Calculated properties

PbCd4Te4Se (Imm2); PET-MAD-S 1.6+D3(BJ) (machine-learned potential); highest Gamma-point phonon wavenumber of the calculated cell: 171.1 1/cm
InNiSe2 (P-6m2); DFT-r2SCAN; highest Gamma-point phonon wavenumber of the calculated cell: 188.9 1/cm
HfZr2GeO8 (I-42m); DFT-r2SCAN; highest Gamma-point phonon wavenumber of the calculated cell: 766.2 1/cm; energy relative to the composition-weighted average of Zr3GeO8 and Hf3GeO8 in their I-42m forms: -1.003 meV per atom
LiFeF4 (Cmmm), +1.6% uniaxial strain along [100]; MACE-MPA-0 (machine-learned potential); highest Gamma-point phonon wavenumber of the calculated cell: 476.2 1/cm; elastic strain energy: 1.413 meV per atom; axial stress under uniaxial loading (tensile positive): 2.280 GPa
Sr2CdSb2 (Cmc2_1); SevenNet-0 (machine-learned potential); highest Gamma-point phonon wavenumber of the calculated cell: 123.5 1/cm
MgAlBF8 (Cm); rVV10; highest Gamma-point phonon wavenumber of the calculated cell: 1104 1/cm; energy relative to the composition-weighted average of MgB2F8 and MgAl2F8 in their C2/m forms: 9.836 meV per atom